RbK2Cu3Sb2 (No. 166) was studied in DFT-r2SCAN, where its hole effective mass (harmonic mean over directions) equals 0.647 m_0, its modulus of rigidity (Hill average) equals 11.61 GPa, its E_VRH equals 29.64 GPa, its elastic stiffness c11 equals 36.19 GPa and its elastic stiffness c12 equals 13.43 GPa. Within DFT-r2SCAN, dhcp Co (No. 194) is found to have an intensity reflection coefficient at 450 nm of 68 %, an intensity reflection coefficient at 550 nm of 67 %, an intensity reflection coefficient at 633 nm of 67 % and an intensity reflection coefficient at 650 nm of 66 %. CuSbTe (No. 198) was studied in DFT-r2SCAN, where its interband contribution to ε2 at 3 eV equals 13 and its interband contribution to ε2 at 5 eV equals 7.4. Within DFT-r2SCAN, Hf5VFe4 (No. 123) is found to have a ρλ along the worst axis of 75.6 ×10⁻¹⁶ Ω m² and a spin polarization P of the electric current of 5 %. ordered Mg0.25Cd0.75Se0.25Te0.75 (No. 160) was studied in DFT (LDA), where its theoretical min. direct gap equals 0.828 eV. A phosphorus self-interstitial (P_i) in wurtzite GaP (No. 186) (in the growth limit that most favours this defect) was studied in r2SCAN with HSE06 band edges, where its ΔEf(q = +3) with the Fermi energy at the VBM equals 3.24 eV, its ΔEf(q = +2) with the Fermi energy at the VBM equals 3.23 eV, its ΔEf(q = +1) with the Fermi energy at the VBM equals 2.90 eV, its ΔEf(q = 0) with the Fermi energy at the VBM equals 3.60 eV and its ΔEf(q = -1) with the Fermi energy at the VBM equals 4.76 eV. Within r2SCAN with HSE06 band edges, a magnesium monovacancy (V_Mg) in ordered Mg0.8Hg0.2S (No. 160) (Wyckoff 3a (0, 0, 0), at the chemical potential limit that most favors the defect) is found to have a midgap formation energy of 1.73 eV. ordered Hf0.25Zr0.5Ti0.25O2 (No. 111) ((100) biaxial strain, ε = +1%) was studied in DFT-r2SCAN, where its energy relative to the unstrained structure equals 2.914 meV atom⁻¹ and its mean biaxial stress (tension positive) equals 4.243 GPa. Within r2SCAN+rVV10, CsPrZnTe3 (No. 63) (evaluated at temperature T = 300 K) is found to have a κL along a in a single 100 nm grain of 1.2 W/m-K, a phonon thermal conductivity in the b direction inside one 100 nm grain of 0.32 W/m-K and a phonon thermal conductivity in the c direction inside one 100 nm grain of 0.74 W/m-K. Within r2SCAN+rVV10, C18H26CuN4O8S2 (No. 2) is found to have a hydrostatic pressure coefficient of the energy gap of 1.9 meV/GPa, a theoretical derivative of the band gap with respect to ln V of -0.04 eV, a theoretical aV (lowest direct gap) of 0.01 eV and an incompressibility K of 18.8 GPa. MoNi/HfO2 was studied in DFT-r2SCAN (remark: a learned potential made the glass), where its metal work function after separation from the dielectric equals 4.28 eV and its unrelaxed Wad equals 2.45 J m-2. Within DFT-r2SCAN, Ba4Pd3Au (Pmm2) is found to have a per-atom electron population of the occupied Ba(5p) states of 6.0, a DOS-weighted average of E − EF over occupied Ba 5p states of -14.08 eV, a per-atom electron population of the occupied Pd(4d) states of 9.7, a DOS-weighted average of E − EF over occupied Pd 4d states of -2.55 eV, a per-atom electron population of the occupied Au(5d) states of 9.8 and a DOS-weighted average of E − EF over occupied Au 5d states of -4.82 eV.